Computed values

[r²SCAN] Fe5Rh6Zn (space group Immm): relative change in magnetic moment per unit volumetric strain, (dM/M)/(dV/V) = 0.27, bulk modulus of elasticity = 212 GPa
[r²SCAN] Mn4Se5S (space group C2/m): relative change in magnetic moment per unit volumetric strain, (dM/M)/(dV/V) = 0.29, bulk modulus of elasticity = 46.9 GPa
[r²SCAN] GdNiSn intermetallic (space group Pnma, #62): relative change in magnetic moment per unit volumetric strain, (dM/M)/(dV/V) = 0.05, bulk modulus of elasticity = 91.6 GPa
[r²SCAN] YSc2In intermetallic (space group P4/mmm, #123): relative change in magnetic moment per unit volumetric strain, (dM/M)/(dV/V) = 0.54, bulk modulus of elasticity = 57.2 GPa
[r²SCAN] copper chromium sulfide (CuCr4S8) (space group F-43m, #216): relative change in magnetic moment per unit volumetric strain, (dM/M)/(dV/V) = 0.72, bulk modulus of elasticity = 69.7 GPa
[r²SCAN] VCuZn intermetallic (space group I4mm, #107): relative change in magnetic moment per unit volumetric strain, (dM/M)/(dV/V) = 2.15, bulk modulus of elasticity = 127 GPa
[r²SCAN] cobalt boride (Co4B3) (space group C2/c, #15): relative change in magnetic moment per unit volumetric strain, (dM/M)/(dV/V) = 1.69, bulk modulus of elasticity = 260 GPa
[r²SCAN] BaSrCaZn intermetallic (space group P4mm, #99): relative change in magnetic moment per unit volumetric strain, (dM/M)/(dV/V) = -0.35, bulk modulus of elasticity = 16.8 GPa
[r²SCAN] ScCrPt6 (space group P4/mmm): relative change in magnetic moment per unit volumetric strain, (dM/M)/(dV/V) = 0.60, bulk modulus of elasticity = 225 GPa